DFT results

Within r²SCAN, SrPt2InSb (P21/m) is found to have an elastic tensor component C11 of 132 GPa, an elastic tensor component C12 of 63.8 GPa, an elastic tensor component C13 of 82.9 GPa, an elastic tensor component C22 of 129 GPa, an elastic tensor component C23 of 89.6 GPa and an elastic tensor component C33 of 131 GPa.
Within r2SCAN+rVV10, AgPS₃ (P4₂/mnm, No. 136) is found to have an elastic tensor component C11 of 20.6 GPa, an elastic tensor component C12 of 12.0 GPa, an elastic tensor component C13 of 28.2 GPa, an elastic tensor component C33 of 83.2 GPa, an elastic tensor component C44 of 0.7 GPa and an elastic tensor component C66 of 6.1 GPa.
Within r²SCAN, Pd₆In₂Sb (P6̄2m, No. 189) is found to have an elastic tensor component C11 of 205 GPa, an elastic tensor component C12 of 136 GPa, an elastic tensor component C13 of 121 GPa, an elastic tensor component C33 of 124 GPa and an elastic tensor component C44 of 46.2 GPa.
Within r²SCAN, Zn₃Al₁₂Ge (P4/mmm, No. 123) is found to have an elastic tensor component C11 of 117 GPa, an elastic tensor component C12 of 75.7 GPa, an elastic tensor component C13 of 69.1 GPa, an elastic tensor component C33 of 124 GPa, an elastic tensor component C44 of 32.8 GPa and an elastic tensor component C66 of 28.4 GPa.